First-principles data

## cubic Ca3NF3 in Pm-3m, no. 221
DFT-r2SCAN results
entropy of lattice vibrations at 50 K: 7.0 J/(mol K)
entropy of lattice vibrations at 100 K: 38.5 J/(mol K)
entropy of lattice vibrations at 200 K: 110.6 J/(mol K)
entropy of lattice vibrations at 298 K: 168.0 J/(mol K)
entropy of lattice vibrations at 600 K: 281.4 J/(mol K)
entropy of lattice vibrations at 1000 K: 368.2 J/(mol K)

## monoclinic Ca6SeS5 in C2/m, no. 12
DFT-r2SCAN results
entropy of lattice vibrations at 50 K: 19 J/(mol K)
entropy of lattice vibrations at 100 K: 92 J/(mol K)
entropy of lattice vibrations at 200 K: 242 J/(mol K)
entropy of lattice vibrations at 298 K: 348 J/(mol K)
entropy of lattice vibrations at 600 K: 550 J/(mol K)
entropy of lattice vibrations at 1000 K: 701 J/(mol K)

## hexagonal ScK3Si2O7 in P6_3/mmc, no. 194
DFT-r2SCAN results
entropy of lattice vibrations at 50 K: 17 J/(mol K)
entropy of lattice vibrations at 100 K: 70 J/(mol K)
entropy of lattice vibrations at 200 K: 178 J/(mol K)
entropy of lattice vibrations at 298 K: 265 J/(mol K)
entropy of lattice vibrations at 600 K: 452 J/(mol K)
entropy of lattice vibrations at 1000 K: 608 J/(mol K)

## NaSbO3 in Fd-3m
DFT-r2SCAN results
entropy of lattice vibrations at 50 K: 5.5 J/(mol K)
entropy of lattice vibrations at 100 K: 25.5 J/(mol K)
entropy of lattice vibrations at 200 K: 67.5 J/(mol K)
entropy of lattice vibrations at 298 K: 102.5 J/(mol K)
entropy of lattice vibrations at 600 K: 177.5 J/(mol K)
entropy of lattice vibrations at 1000 K: 238.0 J/(mol K)